Task: estimate the r²SCAN+U result for the (011̄2) rhombohedral V₃MoO₆ surface (R3) (2 O termination above VMo and, on the other side, O termination above O and 2 V).
Answer: mean surface energy γ 1.38 J m-2 and mean tensile surface stress averaged over in-plane directions 0.3 N/m

Task: estimate the r²SCAN result for the (1 0 0) orthorhombic Ti₄Cr₃Mn₅ surface (Amm2) (half a layer of Cr termination above Ti and 3 Mn and, on the other side, half a layer of Cr termination above Ti and CrMn₂).
Answer: mean surface energy γ 2.51 J m-2 and mean tensile surface stress averaged over in-plane directions -1.3 N/m

Q: What does r²SCAN give for the (1 0 0) cubic VAl₁₀ surface (Fd3̄m) (4 Al termination above Al and, on the other side, 2 Al termination above 4 Al)?
A: The mean surface energy γ is 1.21 J m-2 and the mean tensile surface stress averaged over in-plane directions is 2.4 N/m.

Task: estimate the r²SCAN+rVV10 result for the (1 1 0) cubic Y₄Sb₃ surface (I4̄3d) (half a layer of Sb termination above Y).
Answer: mean surface energy γ 1.15 J m-2 and mean tensile surface stress averaged over in-plane directions 0.6 N/m

Q: What does r²SCAN give for the (101̄0) hexagonal CaNi₄B surface (P6/mmm) (NiB termination above 4 Ni and, on the other side, Ca₂Ni₂ termination above NiB)?
A: The mean surface energy γ is 1.92 J m-2 and the mean tensile surface stress averaged over in-plane directions is 1.3 N/m.

Q: What does r²SCAN give for the (101̄1) hexagonal Sc₃As₂Te surface (P6₃/mmc) (Te (out of AsTe) termination above Sc (out of 3 Sc), Sc, As (out of AsTe) and As and, on the other side, Te (out of AsTe) termination above 2 Sc (out of 3 Sc), Sc, As (out of AsTe) and As)?
A: The mean surface energy γ is 1.09 J m-2 and the mean tensile surface stress averaged over in-plane directions is 1.0 N/m.